Simulation summary

Calculations on holes in the valence band of WCa2O5 in C2 with HSE06+SOC yield an absolute Seebeck coefficient S(T = 300 K) at doping level N = 1e+18 cm⁻³ of 679 μV/K, an absolute Seebeck coefficient S(T = 300 K) at doping level N = 1e+19 cm⁻³ of 481 μV/K, an absolute Seebeck coefficient S(T = 300 K) at doping level N = 1e+20 cm⁻³ of 286 μV/K and an absolute Seebeck coefficient S(T = 300 K) at doping level N = 1e+21 cm⁻³ of 121 μV/K.
Calculations on Nb substituting for Hf (site 1 of 2) in Hf2WTiO8 in Pm (1 in 4) with DFT (r2SCAN) (remark: doubtful) yield an energy of substitution of 3.12 eV.
Calculations on AlBNAs in R3m (-3% biaxial strain in the (11-20) plane) with MS2 yield a theoretical lowest direct bandgap of 1.120 eV.
With PET-OMat-S (machine-learned potential), we obtain for BiMg4 in P-3m1 an elastic stiffness c44 of 13.92 GPa, a ν_VRH of 0.319, an isotropic aggregate VP of 3.934 km s⁻¹, a shear sound speed (polycrystalline) of 2.026 km s⁻¹ and a θD from the mean sound velocity of 229.8 K.
With rMS-RPBEl, we obtain for Zn5AuCu2 in I4/mmm (on the lattice of Pd5AuCu2) a theoretical energy gap of 0.00 eV.
Calculations on Ba2Cu2SeSF2 in P4mm with DFT (r2SCAN) (remark: signs depend on the cell's orientation) yield an electronic contribution to the electro-optic coefficient r51 of -0.04 pm/V, an electronic contribution to the electro-optic coefficient r13 of -0.03 pm/V and an electronic contribution to the electro-optic coefficient r33 of -0.07 pm/V.
Calculations on ZrNF in P21/c with DFT (r2SCAN) yield a conduction-band effective mass along c of 0.47 mₑ, an electron effective mass me* along the b direction of 1.3 mₑ and an effective electron mass along a* of 17 mₑ.
Calculations on ordered HfTe0.5Se0.5 in Pmc21 with hybrid DFT (HSE06) yield a volume of 21.9 Å^3/atom.
Calculations on BiZrSe in Immm with hybrid DFT (HSE06) yield a lowest ω_opt(Γ) (< 0 if imaginary) of 45.39 cm⁻¹.
Calculations on CoFeMgP2 in I-4m2 with DFT (r2SCAN) yield an elastic stiffness C11 of 314 GPa, an elastic stiffness C12 of 113 GPa, an elastic stiffness C13 of 90.9 GPa, an elastic stiffness C33 of 311 GPa, an elastic stiffness C44 of 74.7 GPa and an elastic stiffness C66 of 125 GPa.
Calculations on AuTa2C in P63/mmc with DFT (r2SCAN) yield an average Bader volume of Ta of 12.9 Å³, an average Bader volume of Au of 22.1 Å³ and an average Bader volume of C of 11.1 Å³.
With DFT (r2SCAN), we obtain for Zn3CuHf2 in Fmmm an average Hf Bader charge of 1.41 e, an average Cu Bader charge of -0.83 e and an average Zn Bader charge of -0.66 e.
With DFT (r2SCAN), we obtain for IrBiO4 in P21/c a bare plasma frequency ωpl of 1.12 eV, a square root of the mean-square Fermi velocity of 1.19 ×10⁵ m/s, a ρλ of 53.3 ×10⁻¹⁶ Ω m², a minimum plasma frequency of 0.90 eV, a largest principal plasma frequency of 1.42 eV and a resistivity scaling figure of merit ρλ for the best axis of 35.6 ×10⁻¹⁶ Ω m².
With r²SCAN with HSE06's shift, we obtain for melt-quenched amorphous AlZrBaOxNy (Al:Zr:Ba = 55:25:20, O:N = 87:13) (remark: a learned potential made the glass) a theoretical Tauc bandgap Eg of 4.317 eV and an index of refraction at 633 nm of 1.894.
Calculations on PbSr3Se4 in P4/mmm (+1% biaxial strain in the (001) plane, other dimensions held) with DFT (PBEsol) (remark: without LO-TO splitting) yield an ω_max(Γ) of 157 cm⁻¹.
With r²SCAN with HSE06 band edges, we obtain for In at the Si position in Si2ON2 in Cmc21 (remark: further charges may be stable) a ZPL energy for electron capture by the 0 charge state of 5.15 eV, a reorganization energy for electron capture by the q = 0 defect of 1.02 eV, an average phonon energy ⟨ħω⟩ for electron trapping at a defect of charge 0 of 88 meV, a lower-bound Huang-Rhys factor for capture of an electron by the defect with charge 0 of 11.5, a classical energy barrier to non-radiative electron capture by the defect in charge state 0 of 4.21 eV and a peak emission energy Eem for electron capture at charge 0 (if radiative) of 4.13 eV.
Calculations on the (112) facet of alpha-MgSO4 with r²SCAN+rVV10 yield a surface energy of 0.65 J m⁻².
With DFT (r2SCAN), we obtain for Zn3Ru4Nb2 in P-3m1 an interband imaginary permittivity ε″ at 0.5 eV of 25, an interband imaginary permittivity ε″ at 0.75 eV of 27, an interband imaginary permittivity ε″ at 1 eV of 38, an interband imaginary permittivity ε″ at 1.25 eV of 34, an interband imaginary permittivity ε″ at 1.5 eV of 29 and an interband imaginary permittivity ε″ at 2 eV of 39.
With DFT (r2SCAN), we obtain for InAu4Ba2Ge3 in P-4m2 an interband imaginary permittivity ε″ at 3 eV of 11 and an interband imaginary permittivity ε″ at 5 eV of 6.7.
Calculations on MnMg2SbO6 in P21/m with r²SCAN+U yield an energy separation to the next valence band of the same spin of 0.21 eV.
With HSE06, on the structure from r²SCAN+U, we obtain for VTiCrO6 in Pc a high-frequency dielectric constant (HSE06) of 6.38.
With DFT (r2SCAN), we obtain for SnB2S4 in P21/c a tin electric field gradient (Vzz) of 9.22 ×10²¹ V/m² and a tin electric field gradient (EFG) asymmetry parameter of 0.66.
Calculations on Ga2Pt8V in C2/m with DFT (r2SCAN) yield a DOS at EF of 0.82 per eV per atom.
Calculations on ScCo3Si2 in C2/m with DFT (r2SCAN) yield a magnetisation μ0M of 0.12 T and a spin polarization P at the Fermi energy of 17 %.